First-principles data

* Sr2Fe2BiSbN in Cm, #8, constrained to the Sr2Fe2BiAsN lattice: PBEsol+DMFT γel 21.840 mJ/(mol K²)
* TbRuGa3 in Pm-3m, #221: r²SCAN energy above hull (E_hull) 10 meV per atom, DOS(EF) 0.34 per eV per atom, bare Sommerfeld coefficient 4.00 mJ/(mol K²), volumetric mass density 8.96 g/cm³
* Zr3Ag2Zn4 in P-3m1, #164: r²SCAN energy above hull (E_hull) 100 meV per atom, atomisation energy per atom 3.37 eV per atom, DOS(EF) 0.32 per eV per atom, bare Sommerfeld coefficient 6.84 mJ/(mol K²), volumetric mass density 7.91 g/cm³
* LaY2Cu4Ga2 in C2/m, #12: r²SCAN energy above hull (E_hull) 51 meV per atom, atomisation energy per atom 4.11 eV per atom, DOS(EF) 0.73 per eV per atom, bare Sommerfeld coefficient 15.48 mJ/(mol K²), volumetric mass density 6.73 g/cm³
* IrCu2Al4 in Cmmm, #65: PBEsol lowest Γ-point phonon frequency excluding acoustic modes (imaginary reported as negative) 101.3 cm-1, orientation-averaged linear thermal expansion coefficient αL(300 K) 10.49 ppm/°C, mean Gruneisen parameter ⟨γ⟩ (300 K) 1.751, constant-pressure heat capacity (Cp) at 300 K 160.79 J/(mol K), entropy S at T = 298.15 K 191.10 J/(mol K)
* Sc3TaRh4 in P4/mmm: r²SCAN energy above hull (E_hull) 58 meV per atom, atomisation energy per atom 6.10 eV per atom, DOS(EF) 0.58 per eV per atom, bare Sommerfeld coefficient 10.88 mJ/(mol K²), volumetric mass density 9.19 g/cm³, DFT+SOC formation energy -0.879 eV per atom
* La4Cu5Sb8 in P4mm: r²SCAN energy above hull (E_hull) 25 meV per atom, atomisation energy per atom 4.03 eV per atom, DOS(EF) 0.20 per eV per atom, bare Sommerfeld coefficient 8.2 mJ/(mol K²), volumetric mass density 7.45 g/cm³, DFT+SOC formation energy -0.760 eV per atom
* GeO2 in Ama2, #40: PET-OMAD-S (machine-learned potential) lowest Γ-point phonon frequency excluding acoustic modes (imaginary reported as negative) 27.13 cm-1, orientation-averaged linear thermal expansion coefficient αL(300 K) 3.281 ppm/°C, mean Gruneisen parameter ⟨γ⟩ (300 K) 0.151, constant-pressure heat capacity (Cp) at 300 K 53.58 J/(mol K), entropy S at T = 298.15 K 62.04 J/(mol K); vs measured: GeO2 (amorphous): linear thermal expansion coefficient 7.6 10⁻⁶/K (298 to 573 K), Grüneisen parameter 0.2 (293 K); GeO2 (hexagonal, P3121): heat capacity 52.1 J/(mol K); GeO2 (tetragonal, P42/mnm): standard entropy 39.71 J/(mol K) (298 K)
* CuAu-type In0.5Ga0.5As: r2SCAN+rVV10, harmonic r2SCAN first phonon gap ω_top/ω_bottom (no gap = 1) 1, zero-point energy (r2SCAN) 30.3 meV per atom, phonon entropy at 298 K calculated with r2SCAN 70.8 J/(mol K)
* ScNi2Ga in Fm-3m: PBEsol+DMFT γel 6.672 mJ/(mol K²)
* V3W3Si2 in R32, #155: r²SCAN energy above hull (E_hull) 0.0 meV per atom, atomisation energy per atom 6.31 eV per atom, DOS(EF) 0.37 per eV per atom, bare Sommerfeld coefficient 6.96 mJ/(mol K²), volumetric mass density 11.49 g/cm³, DFT+SOC formation energy -0.388 eV per atom
* LaNi2AsN in Cmcm, #63, [001], [010] shear strain component = +4.5%: PBEsol+DMFT γel 10.480 mJ/(mol K²)